Within r2SCAN, a chemically disordered alloy of Y₀.₈₇₅Gd₀.₁₂₅AlO₃ (Pnma) is found to have an Ω (regular solution model) of 0.035 eV per shared site, a crystal density of 5.61 g/cm3 and a relative excess volume V^E/V_Vegard of 0.0 %.